[r2SCAN+rVV10 with HSE06 band edges] Ba3Sn2P4 (P21/c): p-type pinning level above the valence band edge = -0.17 eV, EC − EF at the n-type dopability limit = -0.36 eV